Computed values

SrAg3Ga2 in P6/mmm | LDA | V/N: 19.7 Å3/atom
lithium silver vanadium oxide (LiAg2VO4) in Pmn2_1, (001)-oriented surface | r2SCAN | specific surface energy: 0.54 J/m^2
crystalline TiYC2/ZrO2, with 4.5 interfacial O atoms per nm² | r2SCAN (remark: a learned potential made the glass; this method failed its lab check) | effective work function: 3.726 eV
intermetallic BaIn2 in Imma, +1.5% biaxial strain in the (001) plane | r2SCAN | a-axis lattice constant: 5.356 Å | b-axis length: 8.740 Å | lattice constant c: 8.509 Å | volumetric mass density: 6.120 g cm⁻³ | average nearest-neighbor distance: 3.185 Å | shortest Ba–neighbor distance in the first coordination shell: 3.575 Å
cerium cadmium arsenide (CeCd3As3) in Cmcm | r2SCAN+rVV10 | magnetic moment: 0.00 μ_B/atom
K2Bi2SeS3 in P1 | r2SCAN+rVV10 | 3p-projected electron count per K site in the occupied bands: 6.0 | occupied K 3p band centre relative to the VBM: -12.60 eV | 6s-projected electron count per Bi site in the occupied bands: 1.9 | occupied Bi 6s band centre relative to the VBM: -9.95 eV | 6p-projected electron count per Bi site in the occupied bands: 2.3 | 4p-projected electron count per Se site in the occupied bands: 4.8
LaAsTe (001) grown on K2HgO2 (001) | r2SCAN+rVV10 | work per unit area to separate the interface into two free surfaces: 0.492 J/m^2 | minimum atom–atom distance between film and substrate: 2.36 Å | dipole-induced potential shift at the interface: 3.57 eV
scandium gallium aluminum nitride (Sc2GaAl2N5) in R3m, on the lattice of Sc2InAl2N5 | EV93 | average ε∞: 8.262 | static refractive index n(0) averaged over directions: 2.874
face-centered cubic gold | r2SCAN+D3 | vL: 3.20 km s⁻¹ | transverse acoustic velocity: 1.07 km s⁻¹ | TD: 139 K [experiment: longitudinal speed of sound 3240 m/s (293 K, hard drawn), transverse speed of sound 1.2 km/s (approximate), Debye temperature 170 K (approximate)]
TaBC in Cmcm | r2SCAN | volumetric mass density: 12.06 g cm⁻³ | formation energy ΔEcp relative to the most competing phases: 261 meV atom⁻¹ | cohesive energy: 7.60 eV per atom | DOS at EF: 0.19 per eV per atom
intermetallic NbCoPb in F-43m, on the lattice of NbIrPb | TASK | highest spin magnetic moment among all atomic sites: 0.914 μ_B
LaBN2 in R-3m | vdW-DF-C09 | theoretical smallest valence-to-conduction band gap at the same k-point: 3.050 eV
alpha-Si3N4 in P31c, interstitial N | r2SCAN with HSE06 band edges | unpaired-electron count n_unp at a net charge of +1: 2 | unpaired-electron count n_unp at a net charge of -1: 0.00 | unpaired-electron count n_unp at a net charge of -3: 0.00
Mn2FeCoHfZrSi4 in P2 | PBEsol | formation energy referenced to the C222 phases of Mn2Fe2HfZrSi4 and Mn2Co2HfZrSi4: 0.015 meV atom⁻¹ | Poisson's ratio (Hill): 0.305 | longitudinal acoustic velocity (polycrystalline average): 6.374 km s⁻¹ | speed of sound (shear waves, polycrystal): 3.378 km s⁻¹ | Debye temperature from elastic constants: 471.2 K
Ba4Fe2S4I5 in I4/m | r2SCAN+rVV10 | energy separation to the next valence band of the same spin: 0.08 eV
Al7O3(PO4)5 in C2 | HSE06 | theoretical direct gap Eg^dir: 7.12 eV
Tl2GeTeO6 in R3 | r2SCAN+rVV10 | average net Bader charge per Tl atom: 0.76 e | average net Bader charge per Ge atom: 2.53 e | average net Bader charge per Te atom: 3.40 e | average net Bader charge per O atom: -1.24 e
B27 titanium monosilicide, -0.5% biaxial strain in the (001) plane | r2SCAN+D3(BJ) | near-Fermi-level density of states (DOS, window half-width ≈ 0.2 eV): 0.268 states/eV per atom | E_strain: 0.839 meV atom⁻¹ | mean in-plane stress σ∥ (positive = tensile): -1.784 GPa
GeSi4C4Sn in I-4 | HSE06 | theoretical Eg: 1.72 eV
intermetallic MnCoNiSn in F-43m, on the lattice of MnCoNiAl | r2SCAN | softest optical mode frequency at q = 0 (negative if unstable): 256.2 cm⁻¹
Mg2Sn (111)/B6O (0001) heterojunction | r2SCAN+rVV10 with HSE06 band edges | VBM of Mg2Sn relative to B6O: 2.38 eV | CBM of Mg2Sn relative to B6O: -0.38 eV
silver tellurite in P2_1/c | r2SCAN (remark: without LO-TO splitting) | highest phonon wavenumber at q = 0 (without LO–TO splitting): 701 cm⁻¹
SrMnB2O5 in Pbca | r2SCAN+U | magnitude of CQ(Mn): 15.6 MHz | highest Mn NQR frequency: 4.42 MHz
aluminum vanadium oxide (AlV3O9) in C2/c, Vac_V defect, site 8f at 0.12 0.1 0.18, in the growth that favours it most | r2SCAN with HSE06 band edges (remark: further charges may be stable) | charge-state +2 formation energy (EF at the VB maximum): 2.14 eV | charge-state +1 formation energy (EF at the VB maximum): 3.19 eV | charge-state 0 formation energy (EF at the VB maximum): 5.84 eV | charge-state -1 formation energy (EF at the VB maximum): 7.52 eV | charge-state -2 formation energy (EF at the VB maximum): 10.75 eV | charge-state -3 formation energy (EF at the VB maximum): 14.38 eV
intermetallic CoPtCu4 in P-3m1 | r2SCAN | V/N: 12.3 Å3/atom
InGaAsP in R3m | r2SCAN+rVV10 | E_hull: 88 meV atom⁻¹ | cohesive energy: 3.42 eV per atom | volumetric mass density: 5.03 g cm⁻³
barium indium oxide (BaInO3) in Pm-3m | r2SCAN | largest local moment: 0.33 μ_B | saturation magnetization: 0.15 T | absolute value of the spin polarization at EF: 100 % | energy by which FM order is favored over the best competing order: 20 meV per magnetic atom
magnesium cadmium telluride (MgCdTe2) in P3m1 | r2SCAN+rVV10 (remark: elastically unstable) | C11: 19.6 GPa | C12: 60.1 GPa | C13: 21.5 GPa | C33: 77.3 GPa | C44: -7.1 GPa | C14: -26.5 GPa
silver gallium telluride in P2_1/c | r2SCAN and r2SCAN+rVV10 | static dielectric constant: 12.6 [experiment: AgGaTe2 (chalcopyrite, I-42d): static permittivity 14.5 (along c)]
anticotunnite lithium sulfide, neutral V_Li defect (4-fold site), 48-atom cell, Li-rich | optPBE-vdW (remark: doubtful: it includes the strain energy of another functional's geometry) | formation energy: 3.07 eV
non-crystalline Ge47As8Se45 (at.%) | r2SCAN+rVV10 (remark: a learned potential made the glass) | specific mass: 4.79 g cm⁻³
intermetallic Pd5Pt in Cmmm | r2SCAN | unscreened Drude plasma energy: 6.57 eV | minimum principal-axis bare plasma energy ħω_p,min: 6.47 eV | first (lowest) plasmon energy: 7.65 eV | quasi-static Q_LSPR (−ε1/ε2) at 633 nm: 0.99 | absorptance averaged over the solar spectrum in the opaque limit: 23 % | VLT (10 nm film): 21 %